First-principles data

LDA run on rhombohedral Ge2Se3 [R-3] finished: volume of the conventional unit cell (hexagonal axes, Z = 6) = 659.9 Å³, volume per atom = 22.00 Å³
r2SCAN+U run on orthorhombic BiFeO3 [Ima2] finished: volume of the conventional unit cell (20 atoms) = 252.2 Å³
PET-OMat-S (machine-learned potential) run on hexagonal Ga5IrTi3 [P-62m] finished: volume of the conventional unit cell (Z = 1) = 145.0 Å³, volume per atom = 16.11 Å³
BLYP run on monoclinic NiSc3Si3 [C2/m] finished: volume of the conventional unit cell = 492.6 Å³, number of atoms in the cell = 28
PET-OMAD-S (machine-learned potential) run on antifluorite Li2Se [Fm-3m] finished: volume of the conventional unit cell (12 atoms) = 210.4 Å³
r²SCAN run on wurtzite CdSe [P63mc] finished: volume of the conventional unit cell (4 atoms) = 115.4 Å³, volume per atom = 28.85 Å³
PET-OMat-S (machine-learned potential) run on KNaAsH [P3m1] finished: volume of the conventional unit cell = 102.3 Å³, number of formula units Z = 1, volume per atom = 25.56 Å³
PET-OMat-S+D3(BJ) (machine-learned potential) run on monoclinic HfS3Se3Zr2 [Cm] finished: volume of the conventional unit cell (18 atoms) = 415.6 Å³, volume per atom = 23.09 Å³
r²SCAN run on hexagonal Ba9In3N2 [P63/mmc] finished: volume of the conventional unit cell (Z = 2) = 1088 Å³
PET-OMAD-S (machine-learned potential) run on monoclinic O4ScY [Cm] finished: volume of the conventional unit cell (Z = 2) = 138.4 Å³, volume per atom = 11.53 Å³
PBEsol run on monoclinic Se2SnSr [Cm] finished: volume of the conventional unit cell (8 atoms) = 227.3 Å³
PBE+D3(BJ) run on rhombohedral N2SiZn [R3m] finished: volume of the conventional unit cell (hexagonal axes) = 126.9 Å³, number of formula units Z = 3
PBEsol run on tetragonal Co2IrNb [P4/mmm] finished: volume of the conventional unit cell = 50.60 Å³, number of formula units Z = 1
r2SCAN+U run on monoclinic BaGa2O9P2 [C2] finished: volume of the conventional unit cell (Z = 2) = 368.8 Å³
r2SCAN+rVV10 run on C6H9ClN4O5 [P-1] finished: volume of the conventional unit cell = 467.5 Å³, number of formula units Z = 2
HSE06 run on HgZn2S3 [P21] finished: volume of the conventional unit cell (12 atoms) = 261.5 Å³
HSEsol run on V2AlC MAX phase [P63/mmc] finished: volume of the conventional unit cell (8 atoms) = 91.28 Å³, volume per atom = 11.41 Å³
r²SCAN run on monoclinic Ag3F8 [P21/c] finished: volume of the conventional unit cell (Z = 2) = 298.8 Å³, volume per atom = 13.58 Å³
r²SCAN run on monoclinic Cu2S3SeSiZn [Cm] finished: volume of the conventional unit cell (Z = 2) = 298.6 Å³, volume per atom = 18.66 Å³
PET-OMat-S (machine-learned potential) run on cubic AlFe2Ni [F-43m] finished: volume of the conventional unit cell (Z = 4) = 187.0 Å³, volume per atom = 11.69 Å³
PBEsol run on Ba5Pd4S2 [Immm] finished: volume of the conventional unit cell = 641.7 Å³, number of formula units Z = 2, volume per atom = 29.17 Å³
PBEsol run on monoclinic Ga2Li2Se3Te [C2] finished: volume of the conventional unit cell = 391.1 Å³, number of atoms in the cell = 16
r²SCAN run on tetragonal Mg4SiSn [P4/mmm] finished: volume of the conventional unit cell (6 atoms) = 140.6 Å³
MACE-MPA-0 (machine-learned potential) run on rhombohedral Al5Ta [R32] finished: volume of the conventional unit cell (hexagonal axes) = 282.9 Å³, number of atoms in the cell = 18
PET-OMAD-S (machine-learned potential) run on tetragonal AlC2PbY6 [P4/mmm] finished: volume of the conventional unit cell = 227.9 Å³, number of atoms in the cell = 10
rev-vdW-DF2 run on triclinic InP2Se6Tl [P-1] finished: volume of the conventional unit cell = 532.8 Å³, number of atoms in the cell = 20, volume per atom = 26.64 Å³
MACE-MPA-0 (machine-learned potential) run on T′-CuEu2O4 finished: volume of the conventional unit cell (Z = 2) = 187.8 Å³
r²SCAN run on Ca2InSn [P4/mmm] finished: volume of the conventional unit cell = 110.8 Å³, number of formula units Z = 1
r2SCAN+rVV10 run on monoclinic Nb2PdS6 [C2/m] finished: volume of the conventional unit cell (18 atoms) = 350.1 Å³
PBE run on monoclinic MnO8Pt3 [C2/m] finished: volume of the conventional unit cell (24 atoms) = 256.5 Å³
r2SCAN+rVV10 run on monoclinic Lu2SnTe4 [P2/c] finished: volume of the conventional unit cell (Z = 2) = 467.5 Å³, volume per atom = 33.39 Å³
r2SCAN+U run on Ba4Fe3Cr(SO4)8 [P1] finished: volume of the conventional unit cell (Z = 1) = 687.4 Å³